Computed values

We ran DFT-r2SCAN on the S_{N}–N_{i} complex in wurtzite AlN and found that its binding energy (positive = bound) for S_{N} (q = +1) + N_{i} (q = 0) ⇌ (S_{N}–N_{i}) (q = +1) is -0.30 eV and its binding energy (positive = bound) for S_{N} (q = +1) + N_{i} (q = -1) ⇌ (S_{N}–N_{i}) (q = 0) is 0.85 eV. When the Ga_{Si}–V_{Si} complex in 4H-SiC is calculated with DFT-r2SCAN (remark: Ga_Si–v_Si(-1) can rearrange into a lower defect; Ga_Si–v_Si can rearrange into a lower defect; v_Si can rearrange into a lower defect), the binding energy (positive = bound) for Ga_{Si} (q = -1) + V_{Si} (q = 0) ⇌ (Ga_{Si}–V_{Si}) (q = -1) is -0.14 eV. When Ga on Al's site next to a vacancy of Al in θ-Al2O3 [C2/m] is calculated with PBE0 (remark: the host may rearrange around v_Al(+1)), the binding energy (positive = bound) for Ga_{Al} (q = 0) + V_{Al} (q = +1) ⇌ (Ga_{Al}–V_{Al}) (q = +1) is -0.71 eV. When C on As's site next to Zn on Ga's site in CuAu-I ordered InGaAs2 [P-4m2] (an ordered alloy) is calculated with DFT-HSE06, the binding energy (positive = bound) for Fermi level at the valence band maximum is -0.40 eV, the binding energy (positive = bound) for Fermi level in the middle of the gap is -0.40 eV, the binding energy (positive = bound) for Fermi level at the conduction band minimum is -0.40 eV and the binding energy (positive = bound) for neutral pair from neutral constituents is -0.40 eV.